With r²SCAN+rVV10, we obtain for C6H10N8S2 (space group #15) a V_zz at the S nucleus of -23.5 ×10²¹ V/m², an asymmetry parameter of the electric field gradient at S of 0.83, a size of the S NMR quadrupolar coupling C_Q of 39.4 MHz and a maximum sulfur nuclear quadrupole resonance (NQR) frequency of 21.8 MHz. Calculations on LaPd2B2C (space group I4/mmm) with r2SCAN meta-GGA yield a V_zz at the La nucleus of 4.94 ×10²¹ V/m², an asymmetry parameter of the electric field gradient at La of 0.00, a size of the La NMR quadrupolar coupling C_Q of 24.6 MHz, a maximum lanthanum nuclear quadrupole resonance (NQR) frequency of 5.27 MHz, a V_zz at the Pd nucleus of 14.2 ×10²¹ V/m² and an asymmetry parameter of the electric field gradient at Pd of 0.00. With r2SCAN meta-GGA, we obtain for Sr5B4TeO14 (space group P4/mnc) a V_zz at the B nucleus of 2.68 ×10²¹ V/m², an asymmetry parameter of the electric field gradient at B of 0.58, a size of the B NMR quadrupolar coupling C_Q of 2.63 MHz, a maximum boron nuclear quadrupole resonance (NQR) frequency of 1.39 MHz, a V_zz at the Te nucleus of -26.8 ×10²¹ V/m² and an asymmetry parameter of the electric field gradient at Te of 0.00. With r2SCAN meta-GGA, we obtain for Sr2Au (space group Pnnm) a V_zz at the Sr nucleus of 4.97 ×10²¹ V/m², an asymmetry parameter of the electric field gradient at Sr of 0.82, a size of the Sr NMR quadrupolar coupling C_Q of 36.7 MHz and a maximum strontium nuclear quadrupole resonance (NQR) frequency of 5.76 MHz.